Computed values

## silver indium telluride (110)/Ho₂O₂Se(011̄1) interface
r²SCAN+rVV10 with HSE06 band edges results
remark: 4f levels left out
valence band offset of AgInTe₂ with respect to Ho₂O₂Se: 0.89 eV
conduction band offset of AgInTe₂ with respect to Ho₂O₂Se: -1.28 eV

## gallium phosphide (110)/zinc germanium arsenide (110) interface
HSE results
remark: not checked against measurements
valence band offset of GaP with respect to ZnGeAs₂: -0.61 eV
conduction band offset of GaP with respect to ZnGeAs₂: 0.56 eV

## Ca₄Sb₂O(001)/strontium oxide (100) interface
r²SCAN+rVV10 with HSE06 band edges results
valence band offset of Ca₄Sb₂O with respect to SrO: 3.34 eV
conduction band offset of Ca₄Sb₂O with respect to SrO: -0.0708 eV

## aluminum tantalate (001)/germanium selenide (100) interface
r²SCAN+rVV10 with HSE06 band edges results
valence band offset of AlTaO₄ with respect to GeSe: -3.98 eV
conduction band offset of AlTaO₄ with respect to GeSe: -0.328 eV

## mercuric fluoride (100)/strontium orthotitanate (001) interface
r²SCAN+rVV10 with HSE06 band edges results
valence band offset of HgF₂ with respect to Sr₂TiO₄: 0.271 eV
conduction band offset of HgF₂ with respect to Sr₂TiO₄: -0.778 eV

## P3121 GeO2(10-10) on P63/mmc AgCoO2(0001)
r²SCAN+rVV10 with HSE06 band edges results
valence band offset of GeO₂ with respect to AgCoO₂: -1.74 eV
conduction band offset of GeO₂ with respect to AgCoO₂: 0.89 eV

## silver thiophosphate (010)/rubidium azide (100) interface
r²SCAN+rVV10 with HSE06 band edges results
valence band offset of Ag₃PS₄ with respect to RbN₃: 1.24 eV
conduction band offset of Ag₃PS₄ with respect to RbN₃: -2.02 eV

## argon(111)/ceria(111) interface
r²SCAN+rVV10 with HSE06 band edges results
valence band offset of Ar with respect to CeO₂: -4.02 eV
conduction band offset of Ar with respect to CeO₂: 2.91 eV